Computed values

Task: estimate the r²SCAN+U shifted to the HSE06 gap result for Fe3(SO4)4·2H2O [P21/c].
Answer: index of refraction along b at a wavelength of 589 nm 1.75, refractive index at 5° from [001] at a wavelength of 589 nm 1.82 and refractive index nearly perpendicular to (100) at a wavelength of 589 nm 1.89

Q: What does r²SCAN give for Pt4CuAl5 [P4/mmm] (remark: doubtful: two programs disagree under PBEsol)?
A: The n at 589 nm is 2.067 and the n at 193 nm is 1.956.

Task: estimate the r²SCAN+rVV10 shifted to the HSE06 gap result for RbCrTe2 [R3m].
Answer: index of refraction at 589 nm for light polarized perpendicular to the c-axis 3.34 and n (E ∥ c, λ = 589 nm) 3.03

Q: What does r²SCAN+rVV10 shifted to the HSE06 gap give for CuTaS3 [P21/m]?
A: The principal refractive index at 589 nm (25° from a) is 2.83, the refractive index at 17° from [001] at a wavelength of 589 nm is 3.16 and the index of refraction along b at a wavelength of 589 nm is 3.49.